Computed values

InAlSb2 in R3m, -1.5% biaxial strain in the (0001) plane
functional: DFT-PBEsol
volume: 31.0 Å³ per atom